DFT results

Compound & Symmetry & Method & Result \\
\hline
RhCuIn$_{3}$ & I4mm & DFT (r2SCAN) & cell volume (Z = 2) 186.1 Å³; volume per atom 18.61 Å³ \\
RuPd$_{2}$NiGe$_{4}$ & Pm & DFT-PBE & unit cell volume (Z = 1) 125.5 Å³ \\
CsScGeBr6 & P312 & DFT (r2SCAN) & volume of the conventional unit cell (Z = 1) 354.6 Å³ \\
LuSc5Se4O4 & P-1 & MACE-MPA-0 (machine-learned potential) & conventional cell volume 238.9 Å³; number of formula units Z 1 \\
rock-salt columbium carbide & Fm$\bar{3}$m & rev-vdW-DF2 & volume of the unit cell (Z = 4) 90.54 Å³ \\
Mo2Ge & P4/nmm & DFT-PBEsol & unit-cell volume (Z = 2) 92.15 Å³ \\
Ta$_{4}$NiCo & I422 & BEEF-vdW & unit-cell volume (12 atoms) 188.5 Å³; volume per atom 15.71 Å³ \\
ordered Sn$_{0.375}$Ge$_{0.625}$ & P$\bar{4}$3m & PET-OMAD-S (machine-learned potential) & unit-cell volume (8 atoms) 216.6 Å³; volume per atom 27.07 Å³ \\
Cs$_{2}$SnCl$_{2}$At$_{2}$ & I4/mmm & hybrid DFT (HSE06) & unit cell volume 629.7 Å³; number of formula units Z 2; volume per atom 44.98 Å³ \\
InN & F-43m & DFT-PBEsol & cell volume (8 atoms) 124.2 Å³ \\
vanadium(II) oxide & Pm$\bar{3}$m & DFT (r2SCAN) & unit cell volume (Z = 3) 59.34 Å³; volume per atom 9.890 Å³ \\
CsScW$_{2}$O$_{8}$ & P$\bar{3}$m1 & DFT (r2SCAN) & volume of the conventional unit cell 240.4 Å³; number of formula units Z 1 \\
BaCuTeF & P4/nmm & r²SCAN-L & unit-cell volume 184.2 Å³; number of formula units Z 2 \\
CoNi$_{7}$Si$_{8}$ & Pm & DFT (r2SCAN) & cell volume (16 atoms) 189.6 Å³; volume per atom 11.85 Å³ \\
NpFe & Fd$\bar{3}$m & DFT (r2SCAN) & cell volume V (16 atoms) 250.9 Å³ \\
LiMnTe$_{2}$ & P3m1 & DFT (r2SCAN) & cell volume V (4 atoms) 121.9 Å³; volume per atom 30.47 Å³ \\